Calculated properties

Task: estimate the r2SCAN meta-GGA result for orthorhombic Ca2Mg3In5 (space group Ibam, #72).
Answer: unit cell volume 1063 Å³ and number of formula units Z 4

Task: estimate the r2SCAN meta-GGA result for trigonal NaLiHfZr3N6 (space group P3112, #151).
Answer: unit cell volume 431.3 Å³ and number of formula units Z 3

Task: estimate the r2SCAN+rVV10 result for FeGeS2 (space group Pnma).
Answer: unit cell volume (Z = 4) 322.1 Å³

Q: What does BLYP give for trigonal BaPdPO6 (space group P312, #149)?
A: The unit cell volume (Z = 1) is 129.1 Å³.

Q: What does SevenNet-l3i5 (machine-learned potential) give for orthorhombic V2CoNiSiGe (space group I212121, #24)?
A: The unit cell volume is 332.9 Å³ and the number of formula units Z is 4.

Task: estimate the CHGNet 0.3.0 (machine-learned potential) result for rhombohedral La2FeAlO6 (space group R-3, #148).
Answer: unit cell volume (hexagonal axes) 354.6 Å³, number of atoms in the cell 30 and volume per atom 11.82 Å³

Q: What does DFT-LDA give for hexagonal aluminum nitride (space group P-6m2, #187)?
A: The unit cell volume (4 atoms) is 44.50 Å³ and the volume per atom is 11.12 Å³.

Q: What does r2SCAN+U give for CoFeVO5 (space group C2/m)?
A: The unit cell volume (Z = 4) is 413.8 Å³ and the volume per atom is 12.93 Å³.

Q: What does r2SCAN+U give for rhombohedral Zn3Fe2O6 (space group R3m, #160)?
A: The unit cell volume (hexagonal axes, Z = 3) is 372.9 Å³ and the volume per atom is 11.30 Å³.

Task: estimate the r2SCAN meta-GGA result for LaNi2GaSb (space group P4/nmm).
Answer: unit cell volume (Z = 2) 187.1 Å³

Q: What does HSEsol give for monoclinic In31PTe32S16 (space group Cm, #8)?
A: The unit cell volume is 5155 Å³ and the number of formula units Z is 2.

Task: estimate the PET-MAD-S 1.6 (machine-learned potential) result for Sc3RuC4 (space group Immm).
Answer: unit cell volume (16 atoms) 184.2 Å³

Q: What does r2SCAN+D3(BJ) give for monoclinic GeSeS (space group P2/m, #10)?
A: The unit cell volume (6 atoms) is 128.1 Å³ and the volume per atom is 21.36 Å³.

Task: estimate the DFT (PBE) result for orthorhombic HfNbCo2Si2 (space group Pmc21, #26).
Answer: unit cell volume (Z = 2) 166.9 Å³

Task: estimate the PET-OMat-S (machine-learned potential) result for pyrite-type OsS2 (space group Pa-3).
Answer: unit cell volume 181.8 Å³ and number of formula units Z 4

Task: estimate the DFT (PBE) result for rhombohedral TaNbMo3Mn (space group R3m, #160).
Answer: unit cell volume (hexagonal axes, Z = 3) 293.6 Å³ and volume per atom 16.31 Å³